Calculations on lanthanum tantalate (LaTaO4) (P-4m2, no. 115) with SevenNet-0 (machine-learned potential) yield a unit cell volume (Z = 1) of 74.71 Å³.
Calculations on Sc3Se4 (Cmmm, no. 65) with r²SCAN yield a unit cell volume of 318.6 Å³ and a number of atoms in the cell of 14.
Calculations on Ba2O6PtSi (P2_1/c, no. 14) with r²SCAN yield a unit cell volume of 600.8 Å³ and a number of formula units Z of 4.
With LDA, we obtain for fluorite-type PtSn2 (Fm-3m, no. 225) a unit cell volume of 267.1 Å³ and a number of formula units Z of 4.
With r²SCAN, we obtain for Ag8Sc (I4/mmm, no. 139) a unit cell volume (Z = 2) of 318.7 Å³ and a volume per atom of 17.71 Å³.
Calculations on AsNiTa2 (P2_1/m, no. 11) with r²SCAN yield a unit cell volume of 121.0 Å³ and a number of atoms in the cell of 8.
With r²SCAN, we obtain for Al4Co2Cu (R-3m, no. 166) a unit cell volume (hexagonal axes) of 271.3 Å³ and a number of formula units Z of 3.
Calculations on AlNi4ZnZr2 (P-3m1, no. 164) with SevenNet-l3i5 (machine-learned potential) yield a unit cell volume of 118.6 Å³ and a number of formula units Z of 1.
Calculations on Cu3Fe4LaO12 (Im-3, no. 204) with r2SCAN+U yield a unit cell volume (40 atoms) of 409.2 Å³ and a volume per atom of 10.23 Å³.
Calculations on Al4Sc5Zr (P4/mmm, no. 123) with r²SCAN yield a unit cell volume (Z = 1) of 201.5 Å³.
Calculations on AgGaP2Se2S4 (P1) with rVV10 yield a unit cell volume of 224.6 Å³ and a number of atoms in the cell of 10.
Calculations on cubic K3Bi (Fm-3m) with SCAN yield a unit cell volume (16 atoms) of 621.4 Å³ and a volume per atom of 38.84 Å³.
With revPBE+D3, we obtain for marcasite-type ruthenium diphosphide a unit cell volume (Z = 2) of 84.06 Å³ and a volume per atom of 14.01 Å³.
With r2SCAN+rVV10, we obtain for PSe (C2/m, no. 12) a unit cell volume (8 atoms) of 219.2 Å³ and a volume per atom of 27.40 Å³.
With PBE+D3, we obtain for Ag2AsLi2Sb3Sn2 (Fmm2, no. 42) a unit cell volume of 1060 Å³, a number of formula units Z of 4 and a volume per atom of 26.49 Å³.
Calculations on FeNi8 (I4/mmm, no. 139) with r²SCAN yield a unit cell volume of 191.2 Å³ and a number of formula units Z of 2.
Calculations on In7Pb2 (P-31m, no. 162) with PBEsol yield a unit cell volume (Z = 1) of 240.2 Å³.
Calculations on Na2O6Sr3Zr (C2/m, no. 12) with r²SCAN yield a unit cell volume (24 atoms) of 353.3 Å³.
With PBE, we obtain for Ni12B6Sb (R-3m) a unit cell volume (hexagonal axes) of 580.3 Å³ and a number of atoms in the cell of 57.
Calculations on Sn3SiO8 (Immm) with rigid-ion Morse (force field) yield a unit cell volume of 265.4 Å³ and a number of formula units Z of 2.
With r2SCAN+rVV10, we obtain for Ga5Ti2Zr (P4/mbm, no. 127) a unit cell volume (32 atoms) of 517.4 Å³.
Calculations on GePtSi (P4/mmm, no. 123) with PBEsol yield a unit cell volume (Z = 4) of 203.5 Å³ and a volume per atom of 16.96 Å³.
Calculations on AsO5Ta (C2, no. 5) with r²SCAN yield a unit cell volume (Z = 2) of 173.7 Å³.
Calculations on Ag2Al2S5Zn (Cm, no. 8) with r²SCAN yield a unit cell volume (20 atoms) of 416.3 Å³ and a volume per atom of 20.81 Å³.
With r²SCAN, we obtain for Zr6MnSnPb (P-6) a unit cell volume (9 atoms) of 196.0 Å³.
Calculations on Ag2Cl3ITl2 (Fmm2, no. 42) with r2SCAN+rVV10 yield a unit cell volume of 853.8 Å³, a number of atoms in the cell of 32 and a volume per atom of 26.68 Å³.
With r²SCAN, we obtain for InRuZnZr (F-43m, no. 216) a unit cell volume of 276.4 Å³, a number of atoms in the cell of 16 and a volume per atom of 17.27 Å³.
Calculations on CdCsSe3Y (Cmcm, no. 63) with r²SCAN yield a unit cell volume of 770.2 Å³, a number of formula units Z of 4 and a volume per atom of 32.09 Å³.
Calculations on Cu2NiSc3 (Cmmm, no. 65) with CHGNet 0.3.0 (machine-learned potential) yield a unit cell volume (12 atoms) of 203.0 Å³.
Calculations on Eu2ScTaN4 (P2/m) with r²SCAN yield a unit cell volume of 105.1 Å³ and a number of formula units Z of 1.
Calculations on TiMnCu2Sn2 (P3m1) with r²SCAN yield a unit cell volume of 103.7 Å³ and a number of atoms in the cell of 6.
Calculations on LaRuPbSi (P21/m) with HSEsol yield a unit cell volume of 172.9 Å³ and a number of formula units Z of 2.